Calculated properties

PBEsol predicts that monoclinic ordered Mg0.25Hg0.25Zn0.375Cd0.125S in Pm, monoclinic (remark: doubtful: it relaxed to a cell whose proportions differ from the given one's by over 8%) has a volume of the unit cell (16 atoms) of 355.0 Å³. PBE+U gives tetragonal KNa2CrO3 in P42/mnm, tetragonal a volume of the unit cell (Z = 4) of 460.0 Å³.